Calculated properties

Cd4ZnS4Se [R3m], +2.4% biaxial strain in the (0001) plane by DFT (r2SCAN) => strain along the (0001) plane normal -1.989 %